| Crystal | Symmetry | System | Functional | Remark | Result |
|---|---|---|---|---|---|
| Rh4Ni3 | Cm, monoclinic | at 7.5 GPa | PBEsol+DMFT | - | largest screened d-shell local moment in the paramagnetic phase 0.259 μB; largest instantaneous d-shell magnetic moment 1.291 μB; quasiparticle mass renormalisation 1.581 |
| YFeRuB2 | I-4m2 | - | DFT-r2SCAN | - | number of electrons in occupied 2p states per B atom 2.5; centroid of the occupied B 2p PDOS (EF = 0) -3.28 eV |
| BaCuAlGe2 | I-4m2, tetragonal | - | DFT-r2SCAN | - | optical reflectivity R at 450 nm 51 %; optical reflectivity R at 550 nm 50 %; optical reflectivity R at 633 nm 52 %; optical reflectivity R at 650 nm 52 % |
| KMnSnI5 | C2/c, monoclinic | - | r²SCAN with spin–orbit coupling | - | magnetic anisotropy energy density 0.011 MJ/m³; E_MAE 0.023 meV per magnetic atom |
| ZnBeGe2N4 | I-4, tetragonal | C-for-N substitution, in equilibrium with the competing phases the host would decompose into | r²SCAN with HSE06 band edges | further charges may be stable | formation energy with the Fermi level at midgap 2.48 eV |
| Cs2SnCl4 | I4/mmm, tetragonal | (100) facet | r²SCAN+rVV10 | - | surface energy σ 0.14 J m-2 |
| La2(SeO3)3 | Pnma | - | DFT-HSE06 | - | computed direct band gap 5.12 eV; computed electronic band gap Eg with SOC included 5.05 eV |
| Sr2Pt3Cu | R-3m, rhombohedral | - | DFT-r2SCAN | - | shear elastic modulus 47.5 GPa; elastic modulus (E) 125 GPa; lateral contraction ratio ν 0.32; ρ_calc 11.7 g/cc; bulk modulus under hydrostatic loading 112 GPa; elastic anisotropy index Aᵁ 0.29 |